1. Na2Ir(OH)6 (space group P-1): r2SCAN+rVV10 unit cell volume (Z = 1) 133.0 Å³
2. CoGaSb2 (space group P21/c): r2SCAN+rVV10 unit cell volume 1570 Å³, number of formula units Z 20
3. CuCoAl2 (space group P4/mmm): PET-OMat-S (machine-learned potential) unit cell volume (4 atoms) 49.49 Å³
4. MgZnI4 (space group P2/m): PET-MAD-S 1.6+D3(BJ) (machine-learned potential) unit cell volume 195.4 Å³, number of formula units Z 1, volume per atom 32.56 Å³